Heusler Cu2HfAl [Fm-3m] / r2SCAN meta-GGA / states at Fermi level with spin-orbit coupling: 0.29 per eV per atom / cohesive energy with spin-orbit coupling: 4.71 eV/atom